## Au2Zn7 in P-3m1
r²SCAN results
volume: 14.8 Å^3/atom

## CrTeS in P3m1
r²SCAN+rVV10 results
S 3p orbital occupancy per atom: 4.6
barycentre of the filled part of the S 3p band referenced to the Fermi energy: -3.34 eV

## C2H14N6O6P2Zn in Fdd2
r²SCAN+rVV10 results
O 2p orbital occupancy per atom: 5.1
band center ε_2p − E_VBM of occupied O states: -2.66 eV
N 2p orbital occupancy per atom: 4.2
band center ε_2p − E_VBM of occupied N states: -4.76 eV
H 1s orbital occupancy per atom: 0.6
band center ε_1s − E_VBM of occupied H states: -6.62 eV

## La2Ni in Cmcm
r²SCAN results
energy above the ground-state hull: 29 meV atom⁻¹
cohesive energy: 4.35 eV/atom
ρ_calc: 6.61 g/cm^3

## Pt2RhAl in Fmmm
r²SCAN results
bulk modulus B_0: 237 GPa

## SrAl2SnS6 in C2/c
HSE06 results
computed VBM–CBM gap: 1.69 eV

## Ag3CuF6 in P21/c
r²SCAN + spin-orbit coupling results
orbital moment μ_L of Cu for b-axis magnetisation: 0.052 Bohr magnetons
m_L(Cu) with the spin axis along [1 0 0.93]: 0.055 Bohr magnetons

## MnFe2Ni in P4/mmm, at 2.5 GPa
HSE06 results
remark: without LO-TO splitting
ω_max(Γ): 300 cm-1